Computed values

r2SCAN run on Sn2PdRuMg2Li2 (space group P-4m2) finished: distance to the convex hull = 12 meV/atom, cohesive energy of the solid = 3.36 eV per atom, total DOS at the Fermi energy = 0.44 per eV per atom, Sommerfeld parameter γ from the bare DOS at E_F = 8.32 mJ/(mol K²), crystallographic density D_x = 6.37 g cm⁻³, formation energy with SOC = -0.426 eV per atom
r2SCAN run on Zn5Ga2Al12 (space group Immm) finished: distance to the convex hull = 72 meV/atom, cohesive energy of the solid = 2.88 eV per atom, total DOS at the Fermi energy = 0.35 per eV per atom, Sommerfeld parameter γ from the bare DOS at E_F = 15.6 mJ/(mol K²), crystallographic density D_x = 4.24 g cm⁻³
r2SCAN run on ordered Ba0.5Sr1.5Au (space group C2/m) finished: distance to the convex hull = 52 meV/atom, cohesive energy of the solid = 2.91 eV per atom, total DOS at the Fermi energy = 0.61 per eV per atom, Sommerfeld parameter γ from the bare DOS at E_F = 4.35 mJ/(mol K²), crystallographic density D_x = 5.53 g cm⁻³, formation energy with SOC = -0.532 eV per atom
r2SCAN run on Zn2Ti3O (space group P4132) finished: distance to the convex hull = 0.0 meV/atom, cohesive energy of the solid = 4.46 eV per atom, total DOS at the Fermi energy = 0.65 per eV per atom, Sommerfeld parameter γ from the bare DOS at E_F = 9.24 mJ/(mol K²), crystallographic density D_x = 6.11 g cm⁻³
r2SCAN run on Ni2IrSe4 (space group Imma) finished: distance to the convex hull = 15 meV/atom, cohesive energy of the solid = 4.15 eV per atom, total DOS at the Fermi energy = 0.56 per eV per atom, Sommerfeld parameter γ from the bare DOS at E_F = 9.17 mJ/(mol K²), crystallographic density D_x = 8.05 g cm⁻³, formation energy with SOC = -0.362 eV per atom
r2SCAN run on BiPd6Ca12 (space group Im-3) finished: distance to the convex hull = 82 meV/atom, cohesive energy of the solid = 3.30 eV per atom, total DOS at the Fermi energy = 0.51 per eV per atom, Sommerfeld parameter γ from the bare DOS at E_F = 22.8 mJ/(mol K²), crystallographic density D_x = 4.04 g cm⁻³, formation energy with SOC = -0.557 eV per atom
r2SCAN run on AlZn2Pt2PdTi3 (space group Amm2) finished: distance to the convex hull = 1 meV/atom, cohesive energy of the solid = 4.77 eV per atom, total DOS at the Fermi energy = 0.34 per eV per atom, Sommerfeld parameter γ from the bare DOS at E_F = 7.20 mJ/(mol K²), crystallographic density D_x = 9.77 g cm⁻³, formation energy with SOC = -0.765 eV per atom
r2SCAN run on Ca5Al5Sn (space group P-6m2) finished: distance to the convex hull = 26 meV/atom, cohesive energy of the solid = 3.31 eV per atom, total DOS at the Fermi energy = 0.37 per eV per atom, Sommerfeld parameter γ from the bare DOS at E_F = 9.7 mJ/(mol K²), crystallographic density D_x = 2.71 g cm⁻³, formation energy with SOC = -0.434 eV per atom
r2SCAN+rVV10 run on ordered LaAs0.5P0.5 (space group R-3m) finished: distance to the convex hull = 2 meV/atom, cohesive energy of the solid = 5.59 eV per atom, total DOS at the Fermi energy = 0.02 per eV per atom, Sommerfeld parameter γ from the bare DOS at E_F = 0.10 mJ/(mol K²), crystallographic density D_x = 5.58 g cm⁻³
r2SCAN run on In5Rh3Mg2 (space group C2/c) finished: distance to the convex hull = 90 meV/atom, cohesive energy of the solid = 3.55 eV per atom, total DOS at the Fermi energy = 0.28 per eV per atom, Sommerfeld parameter γ from the bare DOS at E_F = 6.7 mJ/(mol K²), crystallographic density D_x = 7.86 g cm⁻³
r2SCAN run on Au4Ga2Sn5 (space group C2/m) finished: distance to the convex hull = 77 meV/atom, cohesive energy of the solid = 3.31 eV per atom, total DOS at the Fermi energy = 0.40 per eV per atom, Sommerfeld parameter γ from the bare DOS at E_F = 10.3 mJ/(mol K²), crystallographic density D_x = 10.19 g cm⁻³, formation energy with SOC = -0.073 eV per atom
r2SCAN run on YMg3Sn6 (space group P21/m) finished: distance to the convex hull = 143 meV/atom, cohesive energy of the solid = 3.05 eV per atom, total DOS at the Fermi energy = 0.36 per eV per atom, Sommerfeld parameter γ from the bare DOS at E_F = 8.5 mJ/(mol K²), crystallographic density D_x = 5.71 g cm⁻³, formation energy with SOC = -0.166 eV per atom
r2SCAN run on Pd2YBaAs2 (space group P-3m1) finished: distance to the convex hull = 0.0 meV/atom, cohesive energy of the solid = 4.56 eV per atom, total DOS at the Fermi energy = 0.23 per eV per atom, Sommerfeld parameter γ from the bare DOS at E_F = 3.24 mJ/(mol K²), crystallographic density D_x = 7.08 g cm⁻³
r2SCAN run on ZnRhCa2 (space group Amm2) finished: distance to the convex hull = 22 meV/atom, cohesive energy of the solid = 3.17 eV per atom, total DOS at the Fermi energy = 0.41 per eV per atom, Sommerfeld parameter γ from the bare DOS at E_F = 3.88 mJ/(mol K²), crystallographic density D_x = 4.30 g cm⁻³
r2SCAN run on Rh3Ru5 (space group Pmm2) finished: distance to the convex hull = 11 meV/atom, cohesive energy of the solid = 5.97 eV per atom, total DOS at the Fermi energy = 0.93 per eV per atom, Sommerfeld parameter γ from the bare DOS at E_F = 17.44 mJ/(mol K²), crystallographic density D_x = 12.45 g cm⁻³
r2SCAN run on VZnSF5 (space group P-1) finished: distance to the convex hull = 110 meV/atom, cohesive energy of the solid = 4.19 eV per atom, total DOS at the Fermi energy = 0.15 per eV per atom, Sommerfeld parameter γ from the bare DOS at E_F = 2.80 mJ/(mol K²), crystallographic density D_x = 2.57 g cm⁻³
r2SCAN+U run on RuCrO4 (space group I41md) finished: distance to the convex hull = 0.0 meV/atom, total DOS at the Fermi energy = 0.07 per eV per atom, Sommerfeld parameter γ from the bare DOS at E_F = 0.90 mJ/(mol K²), crystallographic density D_x = 5.86 g cm⁻³
r2SCAN run on AlZn2Ag3 (space group P4/mmm) finished: distance to the convex hull = 29 meV/atom, cohesive energy of the solid = 2.55 eV per atom, total DOS at the Fermi energy = 0.20 per eV per atom, Sommerfeld parameter γ from the bare DOS at E_F = 2.88 mJ/(mol K²), crystallographic density D_x = 8.51 g cm⁻³
r2SCAN run on Ni2Zr3 (space group P4/mbm) finished: distance to the convex hull = 57 meV/atom, cohesive energy of the solid = 5.58 eV per atom, total DOS at the Fermi energy = 0.96 per eV per atom, Sommerfeld parameter γ from the bare DOS at E_F = 11.30 mJ/(mol K²), crystallographic density D_x = 7.31 g cm⁻³
r2SCAN+rVV10 run on InSnBi (space group F-43m) finished: distance to the convex hull = 178 meV/atom, cohesive energy of the solid = 2.73 eV per atom, total DOS at the Fermi energy = 0.37 per eV per atom, Sommerfeld parameter γ from the bare DOS at E_F = 2.61 mJ/(mol K²), crystallographic density D_x = 7.43 g cm⁻³, formation energy with SOC = 0.140 eV per atom
r2SCAN run on Sn4CuS8 (space group F-43m) finished: distance to the convex hull = 22 meV/atom, cohesive energy of the solid = 3.58 eV per atom, total DOS at the Fermi energy = 0.23 per eV per atom, Sommerfeld parameter γ from the bare DOS at E_F = 6.9 mJ/(mol K²), crystallographic density D_x = 4.56 g cm⁻³, formation energy with SOC = -0.452 eV per atom
r2SCAN run on AgMg2BaSi (space group I4mm) finished: distance to the convex hull = 51 meV/atom, cohesive energy of the solid = 2.92 eV per atom, total DOS at the Fermi energy = 0.41 per eV per atom, Sommerfeld parameter γ from the bare DOS at E_F = 4.90 mJ/(mol K²), crystallographic density D_x = 4.23 g cm⁻³
r2SCAN run on Ir3Sc2Ge (space group R-3m) finished: distance to the convex hull = 78 meV/atom, cohesive energy of the solid = 6.43 eV per atom, total DOS at the Fermi energy = 0.61 per eV per atom, Sommerfeld parameter γ from the bare DOS at E_F = 8.64 mJ/(mol K²), crystallographic density D_x = 12.48 g cm⁻³, formation energy with SOC = -0.879 eV per atom
r2SCAN run on Al3Ag7 (space group Pm) finished: distance to the convex hull = 39 meV/atom, cohesive energy of the solid = 3.11 eV per atom, total DOS at the Fermi energy = 0.25 per eV per atom, Sommerfeld parameter γ from the bare DOS at E_F = 5.9 mJ/(mol K²), crystallographic density D_x = 8.35 g cm⁻³